Calculated properties

[r2SCAN+rVV10] C12H12CoN4O4 (space group C2/c): E above hull = 162 meV atom⁻¹, cohesive energy = 5.06 eV per atom, volumetric mass density = 1.78 g cm⁻³
[r2SCAN+U] triclinic CoCu3F12K2 (space group P-1, #2): E above hull = 7 meV atom⁻¹, volumetric mass density = 3.69 g cm⁻³
[r2SCAN+rVV10] monoclinic C18H12 (space group P2_1/c, #14): E above hull = 199 meV atom⁻¹, cohesive energy = 5.49 eV per atom, volumetric mass density = 1.33 g cm⁻³
[r2SCAN+rVV10] Mg5Al(OH)13·4H2O (space group P1): E above hull = 24 meV atom⁻¹, cohesive energy = 4.16 eV per atom, volumetric mass density = 2.00 g cm⁻³
[r2SCAN meta-GGA] tetragonal AsGd2O8V (space group I-4m2, #119): E above hull = 0.0 meV atom⁻¹, cohesive energy = 6.10 eV per atom, volumetric mass density = 5.76 g cm⁻³
[r2SCAN meta-GGA] cubic CaF6Sn (space group Fm-3m, #225): E above hull = 0.0 meV atom⁻¹, cohesive energy = 4.65 eV per atom, volumetric mass density = 3.03 g cm⁻³, formation enthalpy with spin-orbit coupling = -3.315 eV per atom
[r2SCAN meta-GGA] PbFCl-type FNdSe (remark: 4f levels left out): E above hull = 0.0 meV atom⁻¹, volumetric mass density = 6.88 g cm⁻³
[r2SCAN+rVV10] trigonal C7H10Cl3NO4 (space group P3_1, #144): E above hull = 226 meV atom⁻¹, cohesive energy = 4.39 eV per atom, volumetric mass density = 1.74 g cm⁻³
[r2SCAN meta-GGA] orthorhombic C2N4NaSc (space group Pbcn, #60): E above hull = 0.0 meV atom⁻¹, cohesive energy = 5.78 eV per atom, volumetric mass density = 2.42 g cm⁻³
[r2SCAN meta-GGA] orthorhombic Ba3CrN4 (space group Pbca, #61): E above hull = 0.0 meV atom⁻¹, cohesive energy = 4.63 eV per atom, volumetric mass density = 5.43 g cm⁻³
[r2SCAN+U] monoclinic AlCe2O6V (space group P2_1/c, #14): E above hull = 11 meV atom⁻¹, volumetric mass density = 6.60 g cm⁻³
[r2SCAN+rVV10] monoclinic C14H12CuN4O4 (space group C2/c, #15): E above hull = 207 meV atom⁻¹, cohesive energy = 5.13 eV per atom, volumetric mass density = 1.77 g cm⁻³